Computed values

Crystal & Symmetry & Method & Site moments (Pu) [μB] \\
\hline
I$_5$Pu$_2$ & C2/c, monoclinic & r2SCAN+U & 5.33 \\
Br$_8$KPb$_2$Pu & P2/m, monoclinic & r2SCAN+rVV10 & 4.80 \\